Simulation summary

compound, space group, case, method, remark, result, lab value
post-aragonite calcium carbonate, Pmmn, -, HSE06+BSE, -, binding energy Eb of the lowest-energy direct exciton 1.800 eV; excitation energy of the lowest-lying bright excitonic state 5.703 eV; refractive index at 589 nm including excitonic effects 1.820, "CaCO3 (calcite): refractive index = 1.658 (at 589 nm, one index of a birefringent crystal)"
hafnium pentatelluride (HfTe5), Cmcm, -, r²SCAN+rVV10, -, L* (CIELAB colour) 71; color coordinate a* 4; CIELAB yellow-blue coordinate b* 9; C* (CIELAB color) 9, -
Sc3Ni8Sn, P3m1, -, r2SCAN, -, magnetic moment per atom 0.00 μB/atom, -
Hf3Rh2PdAl3, P-62m, "(10-10) face, 12.3 Å film", HSE06, doubtful: it includes the strain energy of another functional's geometry, E_surf 2.26 J/m^2, -